First-principles data

Within DFT (r2SCAN), La6Rh3Au (P2_1/m, monoclinic) is found to have a unit cell volume of 594.0 Å³ and a number of formula units Z of 2.
Within DFT (r2SCAN), K2Li4BiAs (Pmm2, orthorhombic) is found to have a unit cell volume (8 atoms) of 209.6 Å³.
AgAlSiSe4 (I-4) was studied in optB88-vdW, where its unit cell volume equals 351.6 Å³, its number of atoms in the cell equals 14 and its volume per atom equals 25.12 Å³.
Within DFT (PBEsol), BeHg2Zn2Te5 (R3m) is found to have a unit cell volume (hexagonal axes) of 877.5 Å³, a number of atoms in the cell of 30 and a volume per atom of 29.25 Å³.
Within SevenNet-l3i5 (machine-learned potential), SiTe2 (I-42d, tetragonal) is found to have a unit cell volume of 430.5 Å³ and a number of formula units Z of 4.
Ta5Se2 (I4/mmm, tetragonal) was studied in vdW-DF-cx, where its unit cell volume (14 atoms) equals 257.6 Å³ and its volume per atom equals 18.40 Å³.
Within revTPSS, Na2Ti3O7 (P21/m) is found to have a unit cell volume (Z = 2) of 293.8 Å³.
CeNb2O6 (Cmmm, orthorhombic) was studied in DFT (r2SCAN), where its unit cell volume (36 atoms) equals 493.6 Å³.
Within hybrid DFT (HSE06), CsYMnCl6 (P-31m, trigonal) is found to have a unit cell volume (Z = 2) of 602.1 Å³.
Hg4ZnSeTe4 (I-4m2, tetragonal) was studied in vdW-DF2, where its unit cell volume equals 755.8 Å³ and its number of atoms in the cell equals 20.
NaCrSi2O6 (C2/c, monoclinic) was studied in r2SCAN+rVV10, where its unit cell volume (40 atoms) equals 415.6 Å³.
Na2CuH4 (I4/mmm) was studied in DFT (r2SCAN), where its unit cell volume equals 142.2 Å³ and its number of atoms in the cell equals 14.